Computed values

We ran PBE on CsBaSnSbTe2 (Cmcm) and found that its unit cell volume is 1156 Å³ and its number of formula units Z is 4.

We ran r²SCAN on Rh2O3(II)-type Fe2O3 (Pbcn) and found that its volume of the unit cell is 194.0 Å³ and its number of formula units Z is 4.

When In3AlN4 (P3m1) is calculated with SevenNet-l3i5+D3(BJ) (machine-learned potential), the unit-cell volume is 115.1 Å³, the number of atoms in the cell is 8 and the volume per atom is 14.39 Å³.

We ran r²SCAN on Mg4ZrS5 (P63/mmc) and found that its conventional cell volume (20 atoms) is 352.4 Å³.

We ran r²SCAN on V2RuGe (P21/m) and found that its volume of the unit cell (Z = 2) is 106.5 Å³.

We ran r²SCAN on TiNb2Mo2Co (I4/mmm) and found that its conventional cell volume is 373.0 Å³, its number of formula units Z is 4 and its volume per atom is 15.54 Å³.

We ran r²SCAN on TaAg6Sb (P4/mmm) and found that its cell volume is 146.9 Å³, its number of formula units Z is 1 and its volume per atom is 18.36 Å³.

We ran PBE on Mo4Fe2C (Fd-3m) and found that its unit-cell volume is 1453 Å³ and its number of atoms in the cell is 112.

When Li2PtSb (F-43m) is calculated with r2SCAN+rVV10, the unit cell volume (Z = 4) is 248.3 Å³ and the volume per atom is 15.52 Å³.

We ran PET-MAD-S 1.6+D3(BJ) (machine-learned potential) on GeTeO4 (Cmmm) and found that its unit cell volume (Z = 2) is 141.9 Å³ and its volume per atom is 11.83 Å³.

When Li3Nd2LuS6 (P-3m1) is calculated with r²SCAN, the unit cell volume is 255.2 Å³ and the number of formula units Z is 1.

When Nb2Co12P7 (P-6) is calculated with r²SCAN, the volume of the conventional unit cell is 234.6 Å³, the number of formula units Z is 1 and the volume per atom is 11.17 Å³.

When RaNbO3 (Pm-3m) is calculated with HSE06, the unit cell volume (Z = 1) is 70.05 Å³ and the volume per atom is 14.01 Å³.

When Cu7Tl (Fm-3m) is calculated with r2SCAN+SOC, the cell volume is 414.6 Å³ and the number of atoms in the cell is 32.

We ran OFR2 on CoPt2Cu (Pmmm) and found that its volume of the conventional unit cell is 52.87 Å³ and its number of formula units Z is 1.

We ran r²SCAN on KBaCa2Sb2F (Cmcm) and found that its unit cell volume is 867.7 Å³ and its number of formula units Z is 4.

We ran r2SCAN+D3(BJ)-ATM on MgYPd (P-62m) and found that its unit-cell volume (9 atoms) is 192.3 Å³.

We ran PBEsol on K2RuI6 (Fm-3m) and found that its conventional cell volume (36 atoms) is 1310 Å³.

We ran r²SCAN on Ag5CdGe2 (Pmm2) and found that its volume of the unit cell is 143.1 Å³ and its number of atoms in the cell is 8.

We ran LDA on InPbTe (R-3m) and found that its unit cell volume (hexagonal axes, 18 atoms) is 638.3 Å³.

When Mg5STeSe3 (Cm) is calculated with HSE06, the unit cell volume is 535.5 Å³ and the number of formula units Z is 2.

When LaAuPdIn (R3m) is calculated with PET-OMat-S (machine-learned potential), the volume of the unit cell (hexagonal axes, 12 atoms) is 283.0 Å³ and the volume per atom is 23.59 Å³.

When V5Ru2Fe (I4/mmm) is calculated with SevenNet-0 (machine-learned potential), the volume of the unit cell is 211.8 Å³ and the number of atoms in the cell is 16.

When Sc6SiTe2 (Pnma) is calculated with r²SCAN, the cell volume V (Z = 4) is 822.6 Å³.

When ZnFeSnO4 (Imma) is calculated with r2SCAN+U, the unit cell volume is 329.3 Å³, the number of formula units Z is 4 and the volume per atom is 11.76 Å³.

We ran r²SCAN on Mg4Se3O (P-43m) and found that its cell volume V is 173.5 Å³, its number of formula units Z is 1 and its volume per atom is 21.69 Å³.

When BaCrCoP2 (I-4m2) is calculated with r²SCAN, the cell volume (10 atoms) is 192.8 Å³ and the volume per atom is 19.28 Å³.

When Cu2ZnTiSe4 (I-4) is calculated with r²SCAN, the volume of the unit cell (16 atoms) is 351.4 Å³.

When Ba3SrAl2Nb2O12 (I4mm) is calculated with SevenNet-l3i5 (machine-learned potential), the volume of the conventional unit cell is 526.8 Å³ and the number of atoms in the cell is 40.

We ran r²SCAN on ZrRu3B (Pm-3m) and found that its unit cell volume is 69.10 Å³ and its number of atoms in the cell is 5.

We ran PET-OMat-S (machine-learned potential) on CoNi2Ga (P4/mmm) and found that its unit cell volume is 45.81 Å³, its number of formula units Z is 1 and its volume per atom is 11.45 Å³.

We ran r²SCAN on TaTi5Fe4Cu2 (I4/mmm) and found that its cell volume V (24 atoms) is 322.8 Å³.